When KSrPrBr6 (space group P-31c) is calculated with r²SCAN+rVV10, the hole mass (in the ab plane) is 8.9 m_e and the hole mass (along c) is 1.2 m_e.

When monoclinic Tl₃Mn₂PaSe₆ (space group C2/m) is calculated with r²SCAN+rVV10, the hole mass (along [101]) is 0.88 m_e, the hole mass (along b) is 1.5 m_e and the hole mass (at 9° from [10−1]) is 4.9 m_e.